DFT results

Task: estimate the PBE+U result for Hf3GeO8 (P4/mmm).
Answer: unit-cell volume (Z = 1) 128.6 Å³

Task: estimate the hybrid DFT (HSE06) result for CGa2O (R-3m).
Answer: unit-cell volume (hexagonal axes) 262.9 Å³ and number of formula units Z 6

Task: estimate the DFT (r2SCAN) result for Cu3Sc2Ti (Cmmm).
Answer: unit-cell volume (12 atoms) 192.9 Å³ and volume per atom 16.08 Å³

Q: What does hybrid DFT (HSE06) give for La2YCl9 (P63)?
A: The unit-cell volume (Z = 2) is 781.2 Å³.

Q: What does r²SCAN+rVV10 give for BiIS (Pmmn)?
A: The unit-cell volume is 211.7 Å³ and the number of formula units Z is 2.

Q: What does r²SCAN+rVV10 give for AsCl5Rb2 (I4mm)?
A: The unit-cell volume is 478.6 Å³, the number of atoms in the cell is 16 and the volume per atom is 29.91 Å³.

Task: estimate the DFT (PBEsol) result for Hg3Ag3P2 (Pmmm).
Answer: unit-cell volume 204.9 Å³, number of formula units Z 1 and volume per atom 25.62 Å³

Q: What does PBE+D3(BJ) give for fluorite-type LaH2 (Fm-3m)?
A: The unit-cell volume (Z = 4) is 175.2 Å³.

Task: estimate the PBE+D3(BJ) result for ReSe4Ti (P2_1/m).
Answer: unit-cell volume 243.2 Å³, number of atoms in the cell 12 and volume per atom 20.27 Å³

Task: estimate the r²SCAN+rVV10 result for B2FeHfIr (I-4m2).
Answer: unit-cell volume (10 atoms) 111.7 Å³

Q: What does HSE06+D3 give for BrCl2Ga (C2/m)?
A: The unit-cell volume is 527.9 Å³ and the number of atoms in the cell is 16.

Task: estimate the DFT (r2SCAN) result for La2Pd2SnZn (Pc).
Answer: unit-cell volume (Z = 2) 286.6 Å³